When rock-salt InSe in Fm3̄m is calculated with GGA-PBE, the total spin moment is 0.00 μB per formula unit.
We ran r²SCAN on the nickel aluminum boride Ni₄AlB₄ in Immm and found that its total magnetic moment is 0.00 μB per formula unit.
We ran r²SCAN+U on Ni16CoSi7O32 in Cm and found that its magnetic moment is 0.00 μB per formula unit.
We ran r²SCAN on the cerium molybdenum oxide CeMo₄O₁₃ in Cmm2 (remark: the magnetic order is undecided) and found that its magnetic moment per formula unit is 0.00 μB.
When Al₂CaSrSi₂N₆ in P1 is calculated with r²SCAN, the magnetic moment is 0.00 μB/formula unit.
When MnPt2Cd in P4/mmm is calculated with HISS, the total spin moment is 0.00 μB/formula unit.
We ran r²SCAN on the magnesium protactinium oxide Mg₂Pa₂O₇ in Fd3̄m and found that its net magnetisation per formula unit is 0.00 μB.
When the potassium tin bromide K₂SnBr₆ in P2₁/c is calculated with r²SCAN, the magnetic moment is 0.00 μB per formula unit.
When the potassium phosphide K₂P in R3̄m is calculated with r²SCAN, the total spin moment per formula unit is 0.00 μB.
We ran HISS on HfVSe3Te in Cm (remark: another spin order may be lower) and found that its net magnetic moment is 1.57 μB per formula unit.
We ran PBE+U on the strontium scandium manganese oxide Sr₅ScMn₂O₁₀ in I4/mmm (remark: another spin order may be lower) and found that its net magnetic moment is 7.00 μB/formula unit.
We ran r²SCAN on the Cs-Ag-Bi compound Cs₃Ag₃Bi₂ in Cmcm and found that its total magnetic moment is 0.00 μB/formula unit.
When the potassium lithium aluminum sulfide K₄LiAlS₄ in I222 is calculated with GGA-PBE, the net magnetic moment is 0.00 μB per formula unit.
When MnZnSSe in R3m is calculated with r²SCAN, the total spin moment per formula unit is 0.00 μB.
When Al₅La₃O₁₂ garnet is calculated with r²SCAN, the total magnetic moment per formula unit is 0.00 μB.
We ran PBE+U on the nickel chromium oxide Ni₅CrO₈ in R3̄m (remark: another spin order may be lower) and found that its total magnetic moment is 10.00 μB/formula unit.